Calculated properties

Slack's formula on r2SCAN's elastic constants predicts that MgNb2O4 (Imm2) has a Slack-model lattice thermal conductivity κL at 300 K of 25.8 W/(m·K).